- Y2Se3 [Fddd]: r2SCAN+rVV10 Y 4d PDOS per atom integrated over occupied states 1.8, Se 4p PDOS per atom integrated over occupied states 4.7, occupied Se 4p band center relative to the valence band maximum -1.80 eV
- Tb2Au2In [P4/mbm]: r²SCAN elastic tensor component C$_{11}$ 126 GPa, elastic tensor component C$_{12}$ 75.4 GPa, elastic tensor component C$_{13}$ 74.2 GPa, elastic tensor component C$_{33}$ 114 GPa, elastic tensor component C$_{44}$ 44.2 GPa, elastic tensor component C$_{66}$ 38.9 GPa
- Ta$_{2}$O$_{2}$N [P-6m2, no. 187]: r²SCAN mass per unit volume 10.60 g cm⁻³, decomposition energy ΔE$_{d}$ (compound minus competing phases) 281 meV atom⁻¹, cohesive energy of the solid 7.29 eV/atom, density of states at the Fermi energy 0.56 per eV per atom
- InP, vacancy–vacancy complex ($\mathrm{V_{P}}$–$\mathrm{V_{In}}$): HSE06 (remark: v_In–v_P(+2) can rearrange into a lower defect; at or just beyond a band edge in HSE06) (2+/+) level relative to the valence band maximum -0.05 eV, (2+/+) level's depth below the conduction band minimum 1.40 eV
- In$_{3}$HfF$_{7}$ [Cm, no. 8], holes in the valence band: r2SCAN + spin-orbit coupling S (300 K, doping 1e+18 cm⁻³) 652 μV/K, S (300 K, doping 1e+19 cm⁻³) 454 μV/K, S (300 K, doping 1e+20 cm⁻³) 257 μV/K, S (300 K, doping 1e+21 cm⁻³) 75 μV/K
- La$_{6}$WO$_{12}$ [R-3, no. 148], lanthanum-site magnesium, in the growth regime where the defect forms most readily: r2SCAN with HSE06 band edges formation energy with the Fermi level at midgap 1.16 eV
- NaPuSn$_{2}$Cl$_{8}$ [P-1, no. 2]: r2SCAN+rVV10 DOS effective mass m$_{d}$* of the conduction band 11 m0, N$_{c}$ at room temperature 8.7e+20 per cm³, separation between the lowest conduction band and the next one of the same spin 0.03 eV, energy offset to the CBM of the other spin channel 1.54 eV, hole DOS effective mass 21 m0, valence-band effective DOS at room temperature 2.3e+21 per cm³
- Y$_{3}$CuZn [Cmcm, no. 63]: r²SCAN mean Bader basin volume V$_{Bader}$ of Y 21.0 Å³, mean Bader basin volume V$_{Bader}$ of Cu 27.5 Å³, mean Bader basin volume V$_{Bader}$ of Zn 28.8 Å³
- Y4Ni3MnO12 [P-1]: r2SCAN+U shifted to the HSE06 gap refractive index n (λ → ∞) 2.72, ε$_{∞}$ 7.38, 589 nm refractive index 2.43, optical birefringence (λ → ∞) 0.158, refractive-index anisotropy at 589 nm 1.487, threshold energy for direct absorption of 1 per micrometer 1.54 eV
- SrYAgSe$_{3}$ [C2/m, no. 12]: mBEEF volume per atom 26.7 Å³ per atom
- TaTiCo$_{6}$ [Pmm2, no. 25]: r²SCAN (remark: doubtful) magnetic moment 0.88 μ_B/atom
- In$_{4}$S$_{3}$ [Pnnm, no. 58]: r²SCAN ΔH$_{f}$ -0.55 eV/atom
- Sn(OH)Br [C2/m, no. 12]: r2SCAN+rVV10 mass per unit volume 4.88 g cm⁻³, decomposition energy ΔE$_{d}$ (compound minus competing phases) 6 meV atom⁻¹, cohesive energy of the solid 3.61 eV/atom
- AlB$_{3}$N$_{4}$ [P-43m, no. 215]: r²SCAN G-modulus 253 GPa, elastic modulus (E) 601 GPa
- HfMoN2 [P-6m2], neutral Hf interstitial, 32-atom cell: HSE06 density of states within about 0.4 eV of the Fermi energy 0.275 states/eV per atom
- In$_{3}$Al$_{2}$SbTe$_{6}$ [C2/m, no. 12]: r²SCAN ΔH$_{f}$ -0.29 eV/atom
- Ga4AlAs2Bi3 [Imm2]: r²SCAN ΔH$_{f}$ -0.17 eV/atom
- BaYCuS$_{3}$ [Cmcm, no. 63], +3.38% [001]/[010] shear strain: GGA-PBEsol (remark: doubtful) static ε$_{r}$ 14.9
- HfCu$_{2}$ [P6/mmm, no. 191], (11-20)-oriented surface, 10.6-Å-thick slab: PET-OMat-S (machine-learned potential) γ$_{surf}$ 1.74 J m⁻²
- Rb$_{5}$P$_{4}$ [C2/m, no. 12]: HSE06 max. abs. magnetic moment per P atom (within atomic spheres) 0.10 Bohr magnetons
- UPtGa$_{5}$ [P4/mmm, no. 123], (112)-oriented surface, top layer 2 Ga, then UPtGa: r²SCAN outward displacement of the outermost Ga atoms relative to the slab centre 0.09 Å
- C10H14CdN8O2 [P-1]: r2SCAN+rVV10 elastic tensor component C$_{44}$ 5.0 GPa, elastic tensor component C$_{55}$ 11.2 GPa, elastic tensor component C$_{66}$ 4.9 GPa, elastic tensor component C$_{14}$ 2.9 GPa, elastic tensor component C$_{15}$ 1.4 GPa, elastic tensor component C$_{16}$ -2.5 GPa
- zinc-blende BAs, $\mathrm{P_{i}}$ migration, singly positive: RPA+ on HSE06's orbitals (remark: this method missed its lab check) 3D migration barrier 1.21 eV
- CaPd$_{2}$SiAs [I4mm, no. 107]: r²SCAN imaginary part of the interband dielectric function at 0.5 eV 32, imaginary part of the interband dielectric function at 0.75 eV 21, imaginary part of the interband dielectric function at 1 eV 19, imaginary part of the interband dielectric function at 1.25 eV 19, imaginary part of the interband dielectric function at 1.5 eV 17, imaginary part of the interband dielectric function at 2 eV 13
- φ-AgIn2 [I4/mcm], -3% biaxial strain in the (001) plane: GGA-PBEsol (remark: doubtful: the k-mesh, or the interpolation on it, may be too coarse) strain energy E$_{s}$ 14.41 meV atom⁻¹
- LaCuSiTe$_{4}$ [Cmm2, no. 35]: r2SCAN+rVV10 mass per unit volume 5.76 g cm⁻³, decomposition energy ΔE$_{d}$ (compound minus competing phases) 44 meV atom⁻¹, cohesive energy of the solid 4.03 eV/atom
- ZrFe$_{4}$Pt [F-43m, no. 216]: r²SCAN Zr 4d partial density of states at the Fermi level per eV per Zr atom 1.02, Fe 3d partial density of states at the Fermi level per eV per Fe atom 0.83, Pt 5d partial density of states at the Fermi level per eV per Pt atom 0.53
- Nb$_{5}$W$_{2}$ [I4/mmm, no. 139]: r²SCAN G-modulus 49.9 GPa, elastic modulus (E) 138 GPa, Poisson's ratio ν 0.39, mass per unit volume 11.4 g cm⁻³, bulk modulus of elasticity 207 GPa, universal anisotropy factor A$_{U}$ 0.81
- MnFeB$_{8}$ [P2/m, no. 10]: r²SCAN mass per unit volume 4.579 g cm⁻³, nearest-neighbor distance averaged over all atoms 1.760 Å, cell length a 4.553 Å, lattice parameter b 2.973 Å, lattice parameter c 5.284 Å, angle between the a and c axes of the conventional cell 90.07 deg
- Nb$_{3}$W [Fm-3m, no. 225]: r²SCAN mass per unit volume 11.07 g cm⁻³, decomposition energy ΔE$_{d}$ (compound minus competing phases) 9 meV atom⁻¹, cohesive energy of the solid 6.84 eV/atom, density of states at the Fermi energy 1.06 per eV per atom
- Sr4AlNbO8 [P21/c], Nb on Al's site: r2SCAN with HSE06 band edges (remark: further charges may be stable) number of unpaired electrons (q = +2) 0.00, number of unpaired electrons (q = +1) 1
- Ca$_{2}$Ag$_{5}$Ga$_{3}$ [Cmc2$_{1}$, no. 36]: r²SCAN shortest Ag–Ga bond length 2.57 Å, shortest Ca–Ag bond length 3.03 Å